r2SCAN meta-GGA predicts that Ti 2p core-level photoemission in BaO12Sr3Ti4 (space group I4mm, tetragonal) (reference: titanium, in space group 194) has a BE relative to the VBM of 455.46 eV, a core-electron binding energy shift (ΔCEBE) of 1.66 eV, an initial-state contribution to the core-level shift of -0.11 eV and a screening correction to the initial-state core-level shift of 1.78 eV. HSE06 hybrid DFT gives Ga 2p3/2 core-level photoemission in Ga3InSb4 (space group P-43m, cubic) a BE relative to the VBM of 1113.95 eV. HSE06 hybrid DFT gives Ca 2p3/2 core-level photoemission in orthorhombic inverse perovskite Ca3OSi (space group Pnma, orthorhombic) a BE relative to the VBM of 345.24 eV. r2SCAN meta-GGA predicts that Hf 4f core-level photoemission in scheelite hafnium germanate (reference: hafnium, in space group 194) has a BE relative to the VBM of 14.62 eV, a core-electron binding energy shift (ΔCEBE) of 0.42 eV, an initial-state contribution to the core-level shift of -1.54 eV and a screening correction to the initial-state core-level shift of 1.96 eV. r2SCAN meta-GGA predicts that In 3d core-level photoemission in GaIn3O6 (space group Ia-3, cubic) (reference: indium, in space group 139) has a BE relative to the VBM of 442.46 eV, a core-electron binding energy shift (ΔCEBE) of -1.44 eV, an initial-state contribution to the core-level shift of -3.13 eV and a screening correction to the initial-state core-level shift of 1.70 eV. r2SCAN meta-GGA predicts that the Ge 3d core level of BaGeO3 (space group P212121) (reference: germanium, in space group 227) has a BE relative to the VBM of 28.20 eV, a core-electron binding energy shift (ΔCEBE) of -1.16 eV, an initial-state contribution to the core-level shift of -2.46 eV and a screening correction to the initial-state core-level shift of 1.30 eV. HSE06 hybrid DFT predicts that the Zn 2p3/2 core level of Zn8Se7S (space group F-43m) has a BE relative to the VBM of 1018.18 eV. HSE06 hybrid DFT gives Zn 2p3/2 core-level photoemission in InN4PZn2 (space group Pmn21, orthorhombic) a BE relative to the VBM of 1017.15 eV.